Calculated properties

Crystal, Symmetry, Functional, Result
AlB2-type TaB2, P6/mmm, DFT-PBEsol, unit cell volume (3 atoms) 27.15 Å³
TiIrBi, F-43m, PET-OMAD-S (machine-learned potential), volume of the conventional unit cell 242.7 Å³; number of atoms in the cell 12; volume per atom 20.22 Å³
A15 Mo3Al, Pm-3n, DFT-r2SCAN, unit cell volume 121.0 Å³; number of atoms in the cell 8
InCsS2, I4/mcm, MACE-MPA-0 (machine-learned potential), conventional cell volume 513.2 Å³; number of atoms in the cell 16
Hf4N, Cmmm, DFT-HSE06, cell volume V 186.8 Å³; number of formula units Z 2; volume per atom 18.68 Å³
Al6N3P2As, P3m1, DFT-r2SCAN, cell volume V (Z = 1) 183.2 Å³
wurtzite CdTe, P63mc, bond-order (force field), unit cell volume 136.4 Å³; number of atoms in the cell 4
ICl3, P-1, rev-vdW-DF2, unit cell volume (8 atoms) 240.2 Å³; volume per atom 30.03 Å³
spinel TiCo2O4, Fd-3m, r2SCAN+U, unit cell volume (Z = 8) 603.1 Å³
SiCO4, C2221, TM, volume of the conventional unit cell (Z = 4) 234.8 Å³; volume per atom 9.785 Å³
HgSb2S4, C2/m, r2SCAN+rVV10, unit cell volume (14 atoms) 351.3 Å³
Hf4Pt3Co, Pm, DFT-r2SCAN, volume of the conventional unit cell (Z = 1) 143.6 Å³; volume per atom 17.95 Å³
AlBP2, R3m, optB88-vdW, unit-cell volume (hexagonal axes) 199.8 Å³; number of formula units Z 3
Pb7SSe4Te2, R-3m, DFT-PBEsol, conventional cell volume (hexagonal axes) 1233 Å³; number of formula units Z 3; volume per atom 29.35 Å³
Au3Pd6Cr, P21/m, DFT-r2SCAN, volume of the unit cell 313.8 Å³; number of atoms in the cell 20
BaH2TeO2F4, Pmn21, DFT-HSE06, volume of the conventional unit cell 280.9 Å³; number of atoms in the cell 20